Within DFT-PBEsol, LiNbRuSi [F-43m, No. 216] is found to have a calculated E_g^dir of 1.304 eV.

Within r2SCAN with HSE06 band edges, Mg on Ga's site in ZnGa2Se4 [P-42m] (remark: further charges may be stable) is found to have an emission linewidth at 300 K for electron capture by the 0 charge state of 0.36 eV.

Within HSE06 + spin-orbit coupling, holes in RhSi3P3 [P21] is found to have a maximum PF/τ at 300 K of 13 ×10¹⁰ W/(m K² s), a maximum PF/τ at 600 K of 28 ×10¹⁰ W/(m K² s) and a maximum PF/τ at 900 K of 39 ×10¹⁰ W/(m K² s).

Within r2SCAN and r2SCAN+rVV10, α-bismuth(I) bromide [C2/m, No. 12] is found to have an electronic part of the relative permittivity (ε_el) of 7.90, an ε_ion of 11.2, a RI of 2.81, a n_max − n_min of 0.526, a sub-gap reflectivity R of 0.226 and an α_el of 11.5 Å³ per formula unit.

Sr2Ir5Ga4 [Fmmm, No. 69] was studied in DFT-r2SCAN, where its L* value equals 77, its CIELAB a* equals 3, its b* value equals 5 and its chroma in the CIE L*a*b* colour space equals 6.

HfCo4Pd [F-43m] was studied in DFT-r2SCAN, where its plasma frequency equals 3.74 eV, its Fermi-surface rms average of v_F equals 2.50 ×10⁵ m/s, its product of resistivity and mean free path equals 12.1 ×10⁻¹⁶ Ω m² and its current spin polarisation P equals 52 %.

Within DSH, lutetium oxide bromide [P4/nmm, No. 129] is found to have a calculated E_g^dir of 6.621 eV.

Fm-3m TaC(100) on Pca21 HfO2(100) was studied in r2SCAN+rVV10 with HSE06 band edges (remark: this method failed a lab check: a barrier's change between two metals on one substrate), where its n-type SBH equals 1.66 eV and its p-type SBH equals 4.38 eV.

ScTiAl6 [P4/mmm, No. 123] was studied in DFT-r2SCAN, where its G-modulus equals 77.5 GPa, its elastic modulus equals 186 GPa, its Poisson ratio (ν) equals 0.20, its ρ_calc equals 3.25 g/cm3, its K equals 104 GPa and its Ranganathan–Ostoja-Starzewski anisotropy index equals 0.01.

Within DFT-r2SCAN, La3Ga3Al2 [Cmcm] is found to have a product of resistivity and electron mean free path along the least favourable axis of 102 ×10⁻¹⁶ Ω m².

ordered Na0.75Li0.25AuBr2 [R-3m, No. 166] was studied in DFT-r2SCAN, where its mixing energy relative to LiAuBr2 and NaAuBr2 in the R-3m structure equals 4.829 meV atom⁻¹.

Within DFT-r2SCAN, Pt5Au [C2/m] is found to have a real part of the dielectric constant at a wavelength of 633 nm of -21 and an imaginary relative permittivity (2nk) at 633 nm of 20.

Within DFT-r2SCAN, Sc2VRu5B2 [P4/mbm, No. 127] is found to have an interband imaginary permittivity ε″ at 3 eV of 23 and an interband imaginary permittivity ε″ at 5 eV of 11.

Holes in C9H9Br2CuN2 [C2/m] was studied in HSE06 + spin-orbit coupling (remark: The holes are so heavy that they may hop rather than move in bands, which the calculation assumes), where its maximum PF/τ at 600 K equals 2.9 ×10¹⁰ W/(m K² s) and its maximum PF/τ at 900 K equals 3.8 ×10¹⁰ W/(m K² s).

AgRhO2 [P63/mmc] was studied in DFT-r2SCAN, where its bulk modulus B_0 equals 164 GPa.

Within r2SCAN and r2SCAN+rVV10, MgSnSb2 [I-42d, No. 122] (remark: signs depend on the cell's orientation) is found to have an electronic term of the EO tensor element r63 of -7.61 pm/V and an electronic term of the EO tensor element r41 of -7.11 pm/V.